{"compound": "InReTi₂", "space_group": "Fm3̄m", "system": "(110) slab, slab: large", "method": "RPBE", "RPBE-calculated hydrogen adsorption energy ΔE_H* [eV]": -0.92}
{"compound": "PtV2Te6", "system": "Sb substituting for Te (next to 1 Pt and 2 V) in a sheet, 1 in 18", "method": "DFT (PBEsol)", "electron work function [eV]": 4.8}
{"compound": "TaN", "space_group": "I4₁md", "system": "mobile electrons", "method": "HSE06 + spin-orbit coupling", "highest power factor normalised by the relaxation time at 300 K with a Seebeck coefficient of magnitude no less than 100 microvolts per K [×10¹⁰ W/(m K² s)]": 13}
{"compound": "Ba2NiAsN", "space_group": "P4/mmm", "method": "DFT (r2SCAN)", "ρλ figure of merit along the worst transport axis [×10⁻¹⁶ Ω m²]": 532, "spin polarisation of the current [%]": -1}